Compound & Space group & Functional & Result \\
\hline
Bi$_2$GeO$_5$ & No. 8 & r²SCAN & Bi 6s electron count per atom (filled states) 1.7; occupied Bi 6s band centre relative to the VBM -8.23 eV; Bi 6p electron count per atom (filled states) 1.4; occupied Bi 6p band centre relative to the VBM -3.24 eV; Ge 4s electron count per atom (filled states) 0.6; occupied Ge 4s band centre relative to the VBM -6.86 eV \\
KDyC$_2$O$_6$ & No. 15 & r²SCAN & K 3p electron count per atom (filled states) 6.0; occupied K 3p band centre relative to the VBM -11.41 eV; Dy 5d electron count per atom (filled states) 1.2; occupied Dy 5d band centre relative to the VBM -4.14 eV; C 2p electron count per atom (filled states) 1.4; occupied C 2p band centre relative to the VBM -5.94 eV \\
VCrLi$_4$Te$_2$O$_{12}$ & No. 1 & r²SCAN & Te 5p electron count per atom (filled states) 1.2; occupied Te 5p band centre relative to the VBM -6.88 eV; O 2p electron count per atom (filled states) 5.0; occupied O 2p band centre relative to the VBM -3.82 eV \\
CuPt$_3$Pd$_6$ & No. 11 & r²SCAN & Pd 4d electron count per atom (filled states) 9.3; occupied Pd 4d band center relative to the Fermi level -2.69 eV; Pt 5d electron count per atom (filled states) 8.9; occupied Pt 5d band center relative to the Fermi level -3.10 eV; Cu 3d electron count per atom (filled states) 9.8; occupied Cu 3d band center relative to the Fermi level -2.00 eV \\